DFT results

* TlYSe2 in R-3m: HSE06+D3 volume of the unit cell (hexagonal axes, 12 atoms) 330.0 Å³
* SnMoS4 in P2/m: DFT (LDA) unit cell volume (Z = 1) 115.5 Å³
* Sr4Co4O11 in R-3m: r²SCAN+U cell volume V (hexagonal axes, Z = 3) 727.3 Å³
* MgCdHgS3 in P3m1: DFT (PBEsol) conventional cell volume (6 atoms) 145.5 Å³
* SO3 (sulphur trioxide) in P6322: optB88-vdW volume of the conventional unit cell 62.76 Å³, number of formula units Z 2
* PtTa2Te6 in C2/m: r²SCAN+D3(BJ) unit cell volume (18 atoms) 487.7 Å³
* ReSSe in P-6m2: PBE+D3(BJ) conventional cell volume (6 atoms) 107.6 Å³
* InGaSbAs in P3m1: r²SCAN+rVV10 conventional cell volume 113.9 Å³, number of formula units Z 1
* LaPtPd2Ga2 in Cmmm: PET-OMat-S (machine-learned potential) unit cell volume (Z = 2) 224.6 Å³
* NaLi2ScBr6 in C2: r²SCAN+rVV10 cell volume V (Z = 2) 522.6 Å³
* Cu3Ga2AlO6 in C2/m: DFT (LDA) unit cell volume (24 atoms) 246.7 Å³, volume per atom 10.28 Å³
* Mn5Fe2Co3 in P4/mmm: MEAM (force field) conventional cell volume (Z = 1) 116.1 Å³
* Mg3Pd2In in P4/mmm: r²SCAN+SOC volume of the unit cell 107.6 Å³, number of atoms in the cell 6, volume per atom 17.93 Å³
* ZrAs2 (zirconium diarsenide) in I4/mmm: DFT (r2SCAN) unit cell volume 233.0 Å³, number of formula units Z 4, volume per atom 19.42 Å³
* SiGe3O8 in C2: PET-OMAD-S (machine-learned potential) cell volume V 352.3 Å³, number of atoms in the cell 24
* NaKTe in F-43m: rSCAN unit-cell volume (Z = 4) 472.6 Å³
* Ba2Sn6Te9 in P-31m: DFT (r2SCAN) cell volume V 616.8 Å³, number of formula units Z 1
* orthorhombic bismuth metasilicate in Cmc21: MACE-MPA-0 (machine-learned potential) cell volume 466.0 Å³, number of formula units Z 4
* LiSiB3 in R-3m: DFT (r2SCAN) cell volume V (hexagonal axes, Z = 6) 347.1 Å³
* In2AlGaS6 in R3: PBE+D3(BJ) cell volume (hexagonal axes, 30 atoms) 591.8 Å³, volume per atom 19.73 Å³
* Zn4PSeSBr in I-4: DFT (r2SCAN) conventional cell volume 354.1 Å³, number of formula units Z 2
* TaNbSb2 in Imm2: PET-MAD-S 1.6+D3(BJ) (machine-learned potential) unit cell volume (8 atoms) 167.8 Å³
* rhombohedral bismuth(III) selenide: PET-OMat-S+D3(BJ) (machine-learned potential) unit cell volume (hexagonal axes, 15 atoms) 425.3 Å³, volume per atom 28.35 Å³
* CsRbCd2P2 in P-3m1: DFT (PBEsol) unit cell volume (6 atoms) 182.3 Å³